DFT results

Compound	Space group	System	Functional	Result
AgZnInSe3	Cm, no. 8	In_Zn center	r2SCAN+rVV10 with HSE06 band edges	transition level ε(1+/0) measured from the VBM 0.94 eV; donor ionization energy (1+/0) 0.01 eV
Ag3In8Ga	Pm-3m, no. 221	-	r²SCAN	bulk modulus K 53 GPa
Sr5Al2F16	Ccce	-	r2SCAN+rVV10	elongation of the Wulff shape 1.01; Wulff shape flatness 1.13; weighted surface energy γ̄ (Wulff shape) 0.76 J/m²; 5 nm particle formation energy -4.085 eV per atom; Wulff crystal sphericity 0.936
Pb5SSe3Te	I4mm, no. 107	uniaxial strain ε = -0.75% along [001]	GFN1-xTB (tight binding)	wavenumber of the lowest-lying optical phonon at the Brillouin zone centre (negative if imaginary) -74.38 cm-1
SrPd2GeSi	I4mm, no. 107	-	r²SCAN	Si-site V_zz 2.50 ×10²¹ V/m²; EFG asymmetry parameter η at the Si site 0.00
Sc4NS	C2/m	-	r²SCAN	colour parameter L* 72; a* value 2; b* (CIELAB color) 6; CIELAB chroma C* 7
Ba3AgZn2	P4/mmm	-	r²SCAN	elastic stiffness constant C11 40.1 GPa; elastic stiffness constant C12 15.0 GPa; elastic stiffness constant C13 15.0 GPa; elastic stiffness constant C33 39.8 GPa; elastic stiffness constant C44 14.7 GPa; elastic stiffness constant C66 16.0 GPa
Pd3Au	Cmmm, no. 65	-	r²SCAN	ρ_calc 13.71 g cm⁻³; average nearest-neighbor distance 2.800 Å; lattice constant a 5.603 Å; unit cell dimension b 7.968 Å; c lattice constant 2.800 Å; average of the 12 shortest interatomic distances from the Pd site 2.806 Å
C8H14Br2N2O2	P21/c, no. 14	-	r2SCAN+rVV10	density of states effective mass for electrons 6.4 m_0; effective conduction band density of states (300 K) 4.1e+20 cm⁻³; spacing of the two lowest CBs 0.00 eV; hole eff. mass 9.5 m_0; density of states effective mass of holes 7.6 m_0; effective density of states in the valence band at 300 K 5.2e+20 cm⁻³
chalcopyrite CdSiP2	-	P_Cd center	r2SCAN with HSE06 band edges	no. of unpaired electrons for defect charge +3 0.00; no. of unpaired electrons for defect charge +2 1; no. of unpaired electrons for defect charge +1 0.00; no. of unpaired electrons for defect charge 0 1; no. of unpaired electrons for defect charge -1 0.00
Hf6Pd7Al16	Fm-3m	-	r²SCAN	average linear thermal expansion coefficient at 1000 K 10.5 ppm/K; average linear thermal expansion coefficient at 1300 K 10.5 ppm/K
Ti4V3Fe5	Amm2	-	r²SCAN	magnetic moment per atom 0.38 μB/atom
CrBO3	R-3c	at 300 K	r2SCAN+U	ω at 50% κ_ph accumulation 148 cm-1; ω at 90% κ_ph accumulation 299 cm-1
PdRuCl6	C2/m, no. 12	-	r2SCAN+rVV10	average spin moment m_s per Ru site including the moments it induces 2 μ_B
Sr6Zn2N	P21/c, no. 14	(001)-oriented surface, terminated by a half-occupied layer of Zn, with Sr beneath	r²SCAN	work function 2.71 eV
ZrTiSn	I4/mmm	-	r²SCAN	d_NN(Ti–Ti) 2.85 Å; distance between the nearest titanium and tin atoms 2.88 Å; distance between the nearest zirconium and tin atoms 2.94 Å